DFT-r2SCAN run on MgMn₆Sn₆ [P6/mmm] finished: electric field gradient Vzz at Mg = -0.69 ×10²¹ V/m², EFG asymmetry parameter η at the Mg site = 0.24, magnitude of e²qQ/h at the Mg site = 3.34 MHz, highest NQR transition frequency for Mg = 0.990 MHz, electric field gradient Vzz at Mn = -4.70 ×10²¹ V/m², EFG asymmetry parameter η at the Mn site = 0.66
DFT-r2SCAN run on CaNbVIr₂ [I-4m2] finished: bare conduction-electron plasma energy Ep = 3.14 eV, first (lowest) plasmon energy = 13.21 eV, solar-weighted absorptance of an optically thick sample = 49 %, luminous transmittance of a 10 nm thick film = 27 %, spectral extent of optical hyperbolicity = 0.00 eV, absorptive part ε2 of the interband dielectric function averaged from 800 to 2500 nm = 32
MACE-MPA-0 (machine-learned potential) run on MgLaNi₂P₂ [P-3m1], -0.5% biaxial strain in the (11-20) plane finished: total energy per atom referenced to zero strain = 0.431 meV per atom, mean in-plane stress σ∥ (positive = tensile) = -0.841 GPa
DFT-r2SCAN run on NaBa3Os2O9 [P63/mmc] finished: magnetic moment on the osmium atom = 0.63 μ_B
r2SCAN+rVV10 run on La₈Ir₃Te₄Se [R-3m] finished: average volume of lanthanum atoms by Bader partitioning = 23.1 Å3, average volume of iridium atoms by Bader partitioning = 34.5 Å3, average volume of tellurium atoms by Bader partitioning = 42.0 Å3, average volume of selenium atoms by Bader partitioning = 32.7 Å3
r2SCAN shifted to the HSE06 gap run on titania [P3₁21] finished: ordinary refractive index at 589 nm = 1.87, refractive index for 589 nm light polarised parallel to the c-axis = 1.88; vs experiment: TiO2 (rutile, P42/mnm): refractive index = 2.59 (at 620 nm, in the basal plane), refractive index = 2.71 (at 1529.6 nm, along c)
SCAN+rVV10 run on Y₂MoO₂ [I4/mmm] (remark: not the ground state; doubtful) finished: spin polarization near the Fermi level = -37.37 %
DFT-r2SCAN run on BaBiO₂I [Cmcm] finished: electric field gradient Vzz at I = 5.31 ×10²¹ V/m², EFG asymmetry parameter η at the I site = 0.18, magnitude of e²qQ/h at the I site = 88.3 MHz, highest NQR transition frequency for I = 26.3 MHz
CAM-B3LYP run on Ba2PdO4 [Cmmm] finished: computed minimum vertical band gap = 4.999 eV
DFT-r2SCAN run on YPtIn₄(112) surface [Cmcm] finished: surface formation energy = 0.75 J m⁻²
BLYP+SOC run on Co₆ZnGaSn₄ [P6/mmm] finished: net spin moment = 0.26 Bohr magnetons per atom
r2SCAN+rVV10 run on TiTaS₄ [C2/m] finished: compression modulus = 46 GPa